First-principles data

PET-OMat-S (machine-learned potential) run on CoRuCu₁₀ (space group Cm, No. 8), ordered Cm structure finished: mean atomic volume = 12.0 Å³/atom
r²SCAN run on Fe₂NiB (space group Pnma, No. 62) finished: net spin moment = 1.30 μ_B/atom
r²SCAN run on Mg₂Zn₇ (space group R3̄m, No. 166) finished: spectral width of the indefinite-permittivity range = 0.00 eV, average interband ε₂ between 800 and 2500 nm = 71
r²SCAN run on ZrMo₂O₈ (space group P3̄m1, No. 164) finished: average Bader volume per Zr atom = 10.2 Å^3, average Bader volume per Mo atom = 11.1 Å^3, average Bader volume per O atom = 18.4 Å^3
r²SCAN run on Ca2CoB10 (space group Pbam) finished: principal EFG component Vzz at the Ca site = 1.24 ×10²¹ V/m², calcium electric field gradient (EFG) asymmetry parameter = 0.53, magnitude of CQ(Ca) = 1.22 MHz, highest nuclear quadrupole resonance frequency of calcium = 0.254 MHz, principal EFG component Vzz at the Co site = -10.4 ×10²¹ V/m², cobalt electric field gradient (EFG) asymmetry parameter = 0.10
r²SCAN run on Na₃Pd₃In₂ (space group P6̄2m, No. 189) finished: partial DOS of Pd 4d states at EF per eV and Pd atom = 0.20, partial DOS of In 5s states at EF per eV and In atom = 0.055, partial DOS of In 5p states at EF per eV and In atom = 0.75
r²SCAN run on Mg₃WIr₄ (space group P4/mmm, No. 123) finished: heat of formation = -0.42 eV atom⁻¹
r2SCAN+rVV10 run on Hf4AsTe5 (space group C2/m) finished: reflectivity at 450 nm = 34 %, reflectivity at 550 nm = 44 %, reflectivity at 633 nm = 50 %, reflectivity at 650 nm = 50 %
HSE run on Li₈SiO₆ (space group P6₃cm, No. 185) finished: calculated smallest valence-to-conduction band separation at the same k-point = 6.49 eV, volumetric mass density = 2.24 g/cm3, ΔE vs. competing phases = -8 meV/atom
r²SCAN run on Dy2Ni2In (space group Cmmm) finished: C44 = 45.0 GPa, C55 = 51.4 GPa, C66 = 59.3 GPa
r²SCAN run on CaEu₂V₂O₈ (space group R3̄m, No. 166) finished: splitting between the top valence band and the next same-spin band = 0.00 eV
HSE06 + spin-orbit coupling run on AgBO2 (space group C2/c), holes finished: S at carrier concentration 1e+18 cm⁻³ and T = 300 K = 644 μV K⁻¹, S at carrier concentration 1e+19 cm⁻³ and T = 300 K = 446 μV K⁻¹, S at carrier concentration 1e+20 cm⁻³ and T = 300 K = 253 μV K⁻¹, S at carrier concentration 1e+21 cm⁻³ and T = 300 K = 96 μV K⁻¹
r2SCAN+rVV10 with HSE06 band edges run on PbSe(110)/Te(101̄0) stack finished: valence band offset Ev(film) − Ev(substrate) = 0.431 eV
r2SCAN+U run on Cs₄Mn₂PdF₁₂ (space group I4₁/amd, No. 141) finished: per-atom electron population of the occupied F(2p) states = 5.7, fluorine 2p band centre (filled states only, valence band top at zero) = -3.66 eV
r²SCAN run on LaAu4In5 (space group C2/m) finished: heat of formation = -0.43 eV atom⁻¹
PET-OMat-S (machine-learned potential) run on CsRbSnI₆ (space group I4̄m2, No. 119) (remark: doubtful) finished: mean atomic volume = 47.7 Å³/atom
r2SCAN+rVV10 run on C₄H₆ClLiO₆ (space group P1̄, No. 2) finished: dNN(H–C) = 1.08 Å, dNN(C–O) = 1.23 Å, dNN(O–Cl) = 1.43 Å, dNN(Li–O) = 1.91 Å
r2SCAN+rVV10 run on Cs₃TbEr₂S₆ (space group C2/m, No. 12) finished: heat of formation = -2.17 eV atom⁻¹
r2SCAN+U+rVV10 run on CrNbO5 (space group P21) finished: heat of formation = -2.26 eV atom⁻¹
GGA-PBEsol run on SrIrGe2 (space group R-3m) (remark: without LO-TO splitting) finished: highest Γ-point phonon frequency = 203 cm⁻¹
r2SCAN+U run on In₃CrO₆ (space group P2₁/c, No. 14) finished: principal EFG component Vzz at the Cr site = 3.53 ×10²¹ V/m², chromium electric field gradient (EFG) asymmetry parameter = 0.64, magnitude of CQ(Cr) = 12.8 MHz, highest nuclear quadrupole resonance frequency of chromium = 6.82 MHz
DFT-LDA run on Li₂CdI₄ (space group P4̄2m, No. 111) finished: calculated bandgap = 2.34 eV
r2SCAN+U run on Cu₈O₇ (space group I4̄m2, No. 119) finished: mean Bader effective charge QB of Cu = 0.95 e, mean Bader effective charge QB of O = -1.09 e
r²SCAN run on Zr₂CuSi₄ (space group Cmcm, No. 63) finished: L* (CIELAB colour) = 77, CIELAB red-green coordinate a* = 0.00, yellowness (b*) = 0.00, C* (CIELAB color) = 0.00